r²SCAN+U run on Ba₂F₁₀Ni₃ in No. 12 finished: VB1–VB2 splitting in the spin channel of the VBM = 0.01 eV
r2SCAN meta-GGA run on O₈P₂PbRu in No. 12 finished: VB1–VB2 splitting in the spin channel of the VBM = 0.53 eV
r²SCAN+rVV10 run on Cs₂Na₂NpTe₄ in No. 12 finished: VB1–VB2 splitting in the spin channel of the VBM = 0.00 eV
r2SCAN meta-GGA run on Co2FeS4 in Fd-3m finished: VB1–VB2 splitting in the spin channel of the VBM = 0.58 eV
r²SCAN+U run on HfO₆Ra₂U in No. 225 finished: VB1–VB2 splitting in the spin channel of the VBM = 0.39 eV
r²SCAN+U run on LiMnO₄P in No. 63 finished: VB1–VB2 splitting in the spin channel of the VBM = 0.03 eV
r²SCAN+U run on CrNiO₄ in No. 63 finished: VB1–VB2 splitting in the spin channel of the VBM = 0.02 eV
r²SCAN+U run on CrK₃O₉W₂ in No. 164 finished: VB1–VB2 splitting in the spin channel of the VBM = 0.13 eV
r2SCAN meta-GGA run on Nb₂O₁₂Sm₅ in No. 12 finished: VB1–VB2 splitting in the spin channel of the VBM = 2.16 eV
r²SCAN+rVV10 run on NpRb₂SrTe₄ in No. 10 finished: VB1–VB2 splitting in the spin channel of the VBM = 0.13 eV
r²SCAN+rVV10 run on AuPuRbSe₃ in No. 63 finished: VB1–VB2 splitting in the spin channel of the VBM = 0.15 eV
r2SCAN meta-GGA run on Cl₆Eu₅O₄Si in No. 15 finished: VB1–VB2 splitting in the spin channel of the VBM = 0.00 eV